r²SCAN with HSE06 band edges run on Li₅O₆Re (#12), V(Re) finished: number of unpaired electrons (q = -3) = 0.00
r²SCAN with HSE06 band edges run on AsFSrZn (#129), As(F) finished: number of unpaired electrons (q = +2) = 0.00, number of unpaired electrons (q = +1) = 1, number of unpaired electrons (q = 0) = 0.00, number of unpaired electrons (q = -1) = 1